YAu2GaAl in P4/nmm was studied in r2SCAN, where its ΔE_hull equals 15 meV per atom, its cohesive energy (E_coh) equals 4.20 eV/atom, its DOS at the Fermi level equals 0.39 per eV per atom, its bare electronic specific heat coefficient γ equals 4.60 mJ/(mol K²), its theoretical density equals 9.86 g/cm3 and its SOC-corrected formation energy equals -0.754 eV/atom.

TiNbMo2 in Fm-3m was studied in r2SCAN, where its ΔE_hull equals 48 meV per atom, its cohesive energy (E_coh) equals 5.67 eV/atom, its DOS at the Fermi level equals 1.13 per eV per atom, its bare electronic specific heat coefficient γ equals 10.64 mJ/(mol K²) and its theoretical density equals 8.54 g/cm3.

WPd5Ag2 in I4/mmm was studied in r2SCAN, where its ΔE_hull equals 46 meV per atom, its cohesive energy (E_coh) equals 4.32 eV/atom, its DOS at the Fermi level equals 0.77 per eV per atom, its bare electronic specific heat coefficient γ equals 14.48 mJ/(mol K²), its theoretical density equals 12.5 g/cm3 and its SOC-corrected formation energy equals -0.044 eV/atom.

Sc6SiTe3Se2 in C2/m was studied in r2SCAN, where its ΔE_hull equals 4 meV per atom, its cohesive energy (E_coh) equals 4.84 eV/atom, its DOS at the Fermi level equals 0.52 per eV per atom, its bare electronic specific heat coefficient γ equals 14.9 mJ/(mol K²), its theoretical density equals 5.05 g/cm3 and its SOC-corrected formation energy equals -1.442 eV/atom.

Within r2SCAN, Hf2FeCoRh2Al2 in P-4m2 is found to have a ΔE_hull of 31 meV per atom, a cohesive energy (E_coh) of 5.77 eV/atom, a DOS at the Fermi level of 0.16 per eV per atom, a bare electronic specific heat coefficient γ of 3.04 mJ/(mol K²), a theoretical density of 10.47 g/cm3 and a SOC-corrected formation energy of -0.751 eV/atom.

Within r2SCAN+U, SrAcCoO4 in Ama2 is found to have a ΔE_hull of 5 meV per atom, a DOS at the Fermi level of 0.11 per eV per atom, a bare electronic specific heat coefficient γ of 1.89 mJ/(mol K²), a theoretical density of 7.56 g/cm3 and a SOC-corrected formation energy of -2.689 eV/atom.

Within r2SCAN, Ca5CuIn4 in P4/mmm is found to have a ΔE_hull of 54 meV per atom, a cohesive energy (E_coh) of 2.84 eV/atom, a DOS at the Fermi level of 0.48 per eV per atom, a bare electronic specific heat coefficient γ of 11.3 mJ/(mol K²) and a theoretical density of 4.43 g/cm3.

Within r2SCAN+U, Ba3Ta4MoO15 in P4/mbm is found to have a ΔE_hull of 17 meV per atom, a DOS at the Fermi level of 0.02 per eV per atom, a bare electronic specific heat coefficient γ of 1.4 mJ/(mol K²), a theoretical density of 7.69 g/cm3 and a SOC-corrected formation energy of -3.213 eV/atom.